Calculations on ordered SnSi$_{0.75}$Ge$_{0.25}$Se$_3$ (space group #1) with DFT (LDA) (remark: doubtful: it includes the strain energy of another functional's geometry) yield an E$_{mix}$ (ref. SnGeSe$_3$ and SnSiSe$_3$, both P21/c) of -1.762 meV per atom.